[r²SCAN] Ag5SbO4 (C2/m): number of 2p electrons per oxygen atom in filled states = 5.1, band center ε_2p − EF of occupied O states = -3.92 eV
[r2SCAN+rVV10 with HSE06 band edges] ordered MgTe0.25Se0.5S0.25 (P-4m2), S vacancy, at the chemical potential limit most favorable to the defect: energy of defect formation with the Fermi level at the gap centre = 1.43 eV
[r²SCAN] Y2Co2Ag (P4/mbm): silver electric field gradient (Vzz) = 11.3 ×10²¹ V/m², EFG asymmetry parameter η at the Ag site = 0.00
[HSE] AgCu5 (P4/mmm), +0.75% [110] uniaxial strain: min. optical phonon freq. at Γ (imag. as negative) = 71.22 cm⁻¹
[MACE-MPA-0 (machine-learned potential)] YRe2Ga2C (P4/mmm): C44 = 59.47 GPa, Hill-averaged Poisson ratio = 0.328, speed of sound (longitudinal, polycrystalline) = 5.049 km/s, polycrystalline transverse sound velocity = 2.555 km/s, elastic Debye temperature θD = 342.5 K
[r²SCAN] Ta3W (Immm): Fermi-level density of states = 0.86 per eV per atom
[r2SCAN with HSE06 band edges] Ag/SiGe(110) interface: n-type Schottky barrier height = 0.77 eV, p-type Schottky barrier height = 0.27 eV
[PET-MAD-S 1.6 (machine-learned potential)] Na2CuSnCl6 (R3): min. optical phonon freq. at Γ (imag. as negative) = 72.11 cm⁻¹
[TPSS] ordered Sr0.5Ca0.5PtGeSi2 (Amm2): V/N = 18.9 A^3/atom
[HSE] ordered TlI0.25Cl0.75 (Cmmm): calculated energy band gap = 2.58 eV
[r²SCAN] La2Ta2O7F2 (C2/m), T/K = 300: median heat-carrier speed in the most thermally conductive direction = 2.4 km/s, median heat-carrier lifetime in the most thermally conductive direction = 5.8 ps
[r2SCAN with spin–orbit coupling] Li2BaMg2Ge2 (R-3m), conduction-band electrons (remark: The undoped crystal's own electrons and holes change the coefficient by 10 μV/K or more up to 10²⁰ per cm³ at 300 K, up to 10²⁰ at 600 K and up to 10²⁰ at 900 K, and the second set's often at heavier doping and lower temperature too. Those values hang on the overlap, and on giving electrons and holes the same relaxation time. r2SCAN can close a real gap. HSE06 gives these bands no gap): thermoelectric power at 900 K and a carrier density of 1e+18 cm⁻³ = -38 uV/K, thermoelectric power at 900 K and a carrier density of 1e+19 cm⁻³ = -41 uV/K, thermoelectric power at 900 K and a carrier density of 1e+20 cm⁻³ = -66 uV/K, thermoelectric power at 900 K and a carrier density of 1e+21 cm⁻³ = -81 uV/K
[r2SCAN+rVV10] TlPuSiS4 (P-1): hole effective density of states (Nv) at room temperature = 9e+20 cm^-3, energy separation to the next valence band of the same spin = 0.00 eV, ΔE to VB top of opposite spin = 1.05 eV
[r²SCAN] PbGe5 (Cm): near-Fermi-level density of states (DOS, window half-width ≈ 0.4 eV) = 0.106 states/eV per atom, ω_max(Γ) of the simulation cell = 267.7 cm⁻¹
[r²SCAN] Sc2MoN (P21/m): magnetic moment per atom = 0.00 μB/atom
[HSE] IGZO (R3m), Ag-on-Zn substitution: free-to-bound emission linewidth at room temperature (electron capture in charge state +1) = 0.64 eV